First-principles data

AgCu2PdF8 in C2/m by r2SCAN meta-GGA => ΔH_f -1.59 eV/atom
Y2Zn2TaN5 in C2/m by r2SCAN meta-GGA => volume per atom 13.1 Å³ per atom
Li3ScPd4 in Im-3m by DFT-LDA => near-Fermi-level density of states (DOS, window half-width ≈ 0.4 eV) 0.255 states/eV per atom, ΔE_mix vs. Pm-3m ScPd and Pm-3m LiPd -68.72 meV/atom
InF3(01-12) with an AgCoO2(0001) overlayer by r2SCAN+rVV10 with HSE06 band edges => valence-band edge of AgCoO2 above that of InF3 4.05 eV, conduction-band edge of AgCoO2 above that of InF3 0.41 eV
Ba2AuP in Pmc2_1 by r2SCAN+rVV10 => ΔH_f -0.99 eV/atom
Sr17Ta10S42 in P1 by r2SCAN+rVV10 shifted to the HSE06 gap => calculated absorption onset energy minus bandgap 0.06 eV, direct absorption edge (α = 10 μm⁻¹) 3.05 eV, α at 589 nm (direct transitions only) 0.00 per μm, photovoltaic efficiency limit of a 0.5 μm film from direct optical transitions 7.5 %
Ti3Mn2Pd in P4/mmm by DFT (PBEsol) => volume per atom 13.5 Å³ per atom
Gd3Cu3Sb4 in I-43d, evaluated at temperature T = 300 K by r2SCAN meta-GGA => 50% quantile of the κ_L-weighted phonon frequency distribution for a 100 nm grain size 49 cm^-1, 90% quantile of the κ_L-weighted phonon frequency distribution for a 100 nm grain size 121 cm^-1
CuCoRhF6 in Pc by r2SCAN+U => ΔH_f -1.85 eV/atom
L12 NbZn3 by r2SCAN meta-GGA => real part of the dielectric function at 633 nm 3.5, Im(ε) at 633 nm 9.8
K2BeH4 in Pnma by r2SCAN + spin-orbit coupling => valence-band spin splitting 0.00 meV, valence-band spin-splitting strength α_v 0.00 eV Å, SOC-induced conduction-band spin splitting 0.00 meV, spin-splitting parameter α of the conduction band 0.00 eV Å
(100)-oriented Pt2NiZn surface in I4/mmm, 3.9 Å thick film by r2SCAN+SOC => net spin moment 0.31 μB/atom